Simulation summary

formula	symmetry	system	theory	remark	result
Zr₅InSb₂	I4/mcm	-	r2SCAN meta-GGA	-	volume 22.3 Å³ per atom
Ti9O2N4	P-3c1	-	r2SCAN meta-GGA	-	interband ε2 (0.5 eV) 42; interband ε2 (0.75 eV) 37; interband ε2 (1 eV) 34; interband ε2 (1.25 eV) 31; interband ε2 (1.5 eV) 25; interband ε2 (2 eV) 18
Sc₂Se₂S	C2/m	S vacancy	HSE06 hybrid DFT	further charges may be stable	transition level above valence band (+2/+1) 1.48 eV; transition level below conduction band (+2/+1) 0.05 eV; transition level above valence band (+1/0) 1.52 eV; transition level below conduction band (+1/0) 0.01 eV
Sr₃Pd₄Sb₄	Pmmm	-	r²SCAN+rVV10	-	mean Bader basin volume (Sr) 19.5 Å³; mean Bader basin volume (Pd) 24.7 Å³; mean Bader basin volume (Sb) 29.7 Å³
AuAl2S3I	Cm	-	DFT (PBEsol)	doubtful	mean electronic relative permittivity 6.468; long-wavelength refractive index (mean over directions) 2.543
Ti2NbIr5	Pbam	-	r2SCAN meta-GGA	-	resistivity times mean free path along worst axis 21.9 ×10⁻¹⁶ Ω m²
Zr₃VN₄	Pmm2	-	DFT (PBEsol)	-	computed band gap 0.00 eV
Zn₂FeNpO₆	P-1	-	r²SCAN+U	-	electron mass (at 13° from the normal to the ab plane) 3.6 m_e; electron mass (at 18° from [1−10]) 4.1 m_e; electron mass (at 13° from [110]) 4.5 m_e
EuEr2S4	Pnma	-	r2SCAN meta-GGA	-	bulk over shear modulus 1.77; longitudinal sound speed 4.31 km/s; transverse sound speed 2.45 km/s; mean sound speed 2.72 km/s; Debye temperature 283 K; minimum lattice thermal conductivity 0.62 W/(m K)
Cu2AsO4	I41/amd	-	HSE06 hybrid DFT	-	sizes of the largest moments within atomic spheres (Cu) 0.40 μB
Y₂Cl₃	C2/m	at 300 K	r²SCAN+rVV10	-	frequency below which heat is carried in 100 nm grains (50%) 75 cm-1; frequency below which heat is carried in 100 nm grains (90%) 133 cm-1
RbMnP	P4/nmm	-	rev-vdW-DF2	doubtful: this method may have relaxed the cell to another structure than the given one	volume 28.2 Å³ per atom
Sc2In2TeSe3	R3m	-	r2SCAN meta-GGA	-	formation energy -1.27 eV per atom
CaMg2BiP	P3m1	-	HSE06 hybrid DFT	-	computed least direct gap 1.25 eV; computed band gap with spin-orbit coupling 0.60 eV; computed least direct gap with spin-orbit coupling 0.67 eV
Na₃Ac₃US₈	R-3m	-	r²SCAN+rVV10 shifted to the HSE06 gap	-	computed onset above band gap 0.05 eV; onset of direct absorption at 10 per μm 4.64 eV; direct absorption at 589 nm 0.00 per μm; efficiency of an ideal solar cell 0.5 μm thick by direct absorption 5.7 %
Ti₂NbCu₂Zn₅	P4/mbm	-	r2SCAN meta-GGA	-	absorption of a small sphere in water (400 to 700 nm) 15 μm²/μm³; absorption of a small sphere in water (700 to 1350 nm) 4.0 μm²/μm³
VWB₂	Pmc2₁	-	r2SCAN meta-GGA	-	states at the Fermi level per eV per atom of its element (V 3d) 1.02; states at the Fermi level per eV per atom of its element (W 5d) 0.53; states at the Fermi level per eV per atom of its element (B 2p) 0.080
arsenopyrite-type RuSbS	-	F at the S position	r²SCAN with HSE06 band edges	-	emission width at 300 K (hole capture at charge -1) 0.26 eV
FrCuCmS3	Cmcm	-	r²SCAN+rVV10	-	volume 27.0 Å³ per atom
D022 VNi3	I4/mmm	+1.5% biaxial strain in the (001) plane, other dimensions held	PET-OMAD-S (machine-learned potential)	-	lowest optical phonon at the zone centre (negative if imaginary) 203.3 cm⁻¹
wurtzite GaN	P63mc	holes	r²SCAN with spin–orbit coupling	-	Seebeck coefficient at 900 K (doping 1e+18 per cm³) 767 μV/K; Seebeck coefficient at 900 K (doping 1e+19 per cm³) 569 μV/K; Seebeck coefficient at 900 K (doping 1e+20 per cm³) 372 μV/K; Seebeck coefficient at 900 K (doping 1e+21 per cm³) 184 μV/K
MgTiNb	P4/nmm	-	r2SCAN meta-GGA	-	states at the Fermi level 0.85 per eV per atom
Li₂FeP₄O₁₂	Pmna	-	HSE06 hybrid DFT	-	computed band gap 4.50 eV
NbMoN₂	P-6m2	-	r2SCAN meta-GGA	-	density 8.60 g/cm³; energy above competing phases 101 meV/atom; cohesive energy 6.24 eV/atom; states at Fermi level 0.46 per eV per atom